First-principles data

Within r2SCAN+D3(BJ), 2H-NbS2 (space group P63/mmc) is found to have a lowest optical phonon at the zone centre (negative if imaginary) of 33.94 cm⁻¹.